Computed values

| compound | space group | functional | remark | result | measured |
|---|---|---|---|---|---|
| C$_6$H$_{11}$Cl$_{13}$N$_2$Zn$_6$ | C2 | r²SCAN+rVV10 | - | ratio of bulk modulus to shear modulus 2.31; speed of sound (longitudinal) 2.86 km s⁻¹; transverse acoustic velocity 1.50 km s⁻¹; mean sound velocity v$_m$ 1.67 km s⁻¹; T$_{Debye}$ 195 K; minimum lattice thermal conductivity κ$_{min}$ 0.50 W/m-K | - |
| AgCa$_2$F$_6$ | P-1 | r2SCAN | - | formation energy relative to the convex hull 39 meV atom⁻¹; E$_{coh}$ 4.61 eV/atom; ρ 4.10 g/cm^3 | - |
| WTaCa$_2$O$_6$ | P2$_1$/c | r²SCAN+U | - | absolute value of the spin moment μ$_S$ at the W site (SOC included) 1.40 Bohr magnetons | - |
| NiMoP | P-62m | r2SCAN | - | ρ 8.47 g/cm^3; decomposition energy (negative if stable) -43 meV atom⁻¹; E$_{coh}$ 5.14 eV/atom; total DOS at the Fermi energy 0.79 per eV per atom | density = 8.26 g/cm³ (ordered Fe2P (C22) type, measured density) |
| amorphous Ge$_7$S$_{50}$Sb$_{23}$Se$_{20}$ | - | r²SCAN+rVV10 | a learned potential made the glass; this method failed its lab check; its conductivities tend to be low | Allen-Feldman thermal conductivity at 100 K 0.136 W/m-K; Allen-Feldman thermal conductivity at 150 K 0.145 W/m-K; Allen-Feldman thermal conductivity at 200 K 0.150 W/m-K; Allen-Feldman thermal conductivity at 250 K 0.152 W/m-K; Allen-Feldman thermal conductivity at 400 K 0.155 W/m-K; Allen-Feldman thermal conductivity at 500 K 0.156 W/m-K | - |
| AlRuCoZr | F-43m | r2SCAN | - | Bader partial charge averaged over Zr sites 1.55 e; Bader partial charge averaged over Co sites -1.02 e; Bader partial charge averaged over Ru sites -2.05 e; Bader partial charge averaged over Al sites 1.52 e | - |
| MoSrKCl$_6$ | P-31c | r²SCAN+U+rVV10 | - | electron effective mass in the ab plane 20 m_0; electron effective mass along the c axis 25 m_0 | - |
| RbCu3Se2 | P-3m1 | r²SCAN+rVV10 | - | electron effective mass in the ab plane 0.33 m_0; electron effective mass along the c axis 1.6 m_0 | - |